Crystal  Symmetry  System  Theory  Calculated band gap [eV]  experiment
La2LiAsO6  C2/m  -  DFT-HSE06  5.37  -
rock-salt CsBr  Fm-3m  -  GW (G0W0 from PBE)  6.90  CsBr (CsCl type, Pm-3m): band gap 7.3 eV (mostly low-temperature values)
CuAl2PN4  P-42m  -  HSEsol  3.09  -
Zr2SiTe2  R-3m  -  r²SCAN+rVV10  0.00  -
Hg3Tl4  I-43d  -  r²SCAN+rVV10  0.00  -
hcp Ag  P63/mmc  at 4.5 GPa  DFT (LDA)  0.00  Ag (phase not stated) at ambient pressure: band gap 0 eV (a metal, no gap)
SrKF3  R3c  -  DFT-HSE06  8.29  -
FeO2H2  Cc  -  r²SCAN+rVV10  0.99  -
NiAs-type CoSb  P63/mmc  -  DFT-r2SCAN  0.00  -
Ni2Sc2GeTe  R3m  -  DFT-r2SCAN  0.45  -
AlYO3(11-20) surface  R-3c  5.3 Å film  PBE0@PBE  6.28  -
SrMg2Sb2  P-3m1  -  PBE0@PBE  2.09  -
Al3Au  Fm-3m  -  DFT-PBEsol  0.00  -
MnLi2TeSe  R3m  -  DFT-HSE06  2.79  -
UNi3O6  C2/m  -  DFT-HSE06  2.67  -
Cu2CaSi2  I4/mmm  -  DFT-r2SCAN  0.00  -
K2TlSb  P63/mmc  -  DFT-r2SCAN  0.00  -
L12 YPt3  Pm-3m  -  DFT (LDA)  0.00  -
hexagonal SrNiO3  P63/mmc  -  DFT-r2SCAN  1.67  -
PaCs3O4  C2  -  DFT-HSE06  1.95  -
Mg3Sb2  P-3m1  -  DFT-PBE  0.20  band gap 0.82 eV (0 K)
Tl5BrF4  P4  -  DFT-HSE06  2.72  -
Sr2CaNBi  P4/mmm  -  LDA (VWN)  0.00  -
PdIrFe2  I4/mmm  -  DFT-r2SCAN  0.00  -